Computed values

| crystal | symmetry | functional | result |
|---|---|---|---|
| C18H20Au2N8 | P-1 | r2SCAN+rVV10 | conventional cell volume 469.0 Å³; number of formula units Z 1 |
| AlAsSSe3 | P1, triclinic | PET-MAD-S 1.6 (machine-learned potential) | volume of the conventional unit cell (Z = 1) 161.4 Å³ |
| Pb2EuI6 | R-3m, rhombohedral | r2SCAN+rVV10 | volume of the conventional unit cell (hexagonal axes, 27 atoms) 1155 Å³ |
| Lu2O3 | Ia-3, cubic | AM05 | cell volume V (80 atoms) 1112 Å³ |
| AgScS2 | I41md | r2SCAN+rVV10 | cell volume 309.9 Å³; number of atoms in the cell 16 |
| TiMoN | Imma, orthorhombic | r²SCAN | conventional cell volume 143.8 Å³; number of formula units Z 4 |
| Ca3PbSe4 | P4/mmm, tetragonal | MACE-MPA-0 (machine-learned potential) | unit cell volume 221.2 Å³; number of atoms in the cell 8 |
| NaLuS2 | C2/m, monoclinic | GGA-PBEsol | volume of the unit cell (8 atoms) 169.3 Å³ |
| B20 FeGe | - | optB86b-vdW | volume of the unit cell (8 atoms) 99.20 Å³ |
| Zr2TiNiSi4 | Pm, monoclinic | GGA-PBEsol | unit cell volume 121.2 Å³; number of atoms in the cell 8; volume per atom 15.15 Å³ |
| Ge2STe | I-42d, tetragonal | GGA-PBEsol | cell volume V 382.9 Å³; number of atoms in the cell 16 |
| Al2S3 | Cc | r²SCAN | volume of the conventional unit cell (Z = 4) 437.0 Å³ |
| SbTe | R-3m | r2SCAN+D4 | unit cell volume (hexagonal axes) 1523 Å³; number of formula units Z 24 |
| ErDy4Mn6In18 | I-4, tetragonal | GGA-PBE | cell volume V 1402 Å³; number of atoms in the cell 58 |
| Sn2Si5 | R3m | GGA-PBE | unit cell volume (hexagonal axes, 42 atoms) 1031 Å³ |
| Ti2W | I4/mmm, tetragonal | EAM (force field) | unit cell volume 101.8 Å³; number of formula units Z 2; volume per atom 16.97 Å³ |
| Mg2SSe | P3m1, trigonal | GGA-PBEsol | unit cell volume (8 atoms) 194.2 Å³; volume per atom 24.28 Å³ |
| AcAsSe | Pnma, orthorhombic | r²SCAN | conventional cell volume (24 atoms) 687.1 Å³; volume per atom 28.63 Å³ |
| NbSiC2 | P3m1 | PET-OMat-S (machine-learned potential) | conventional cell volume 249.6 Å³; number of formula units Z 5 |
| ZrWNb2 | Fm-3m, cubic | MACE-MPA-0 (machine-learned potential) | cell volume V (16 atoms) 295.6 Å³ |
| Y2Au2Pb | P42/mnm | r²SCAN | cell volume (Z = 4) 478.3 Å³; volume per atom 23.91 Å³ |
| Mg3CuAl3Ge2 | P-62m, hexagonal | optB88-vdW | unit cell volume 164.6 Å³; number of formula units Z 1 |
| CdInGaTeSe3 | P1, triclinic | r2SCAN+rVV10 | cell volume V (Z = 1) 203.3 Å³ |
| C13H10N2O6 | P-1, triclinic | r2SCAN+rVV10 | cell volume V 585.9 Å³; number of atoms in the cell 62 |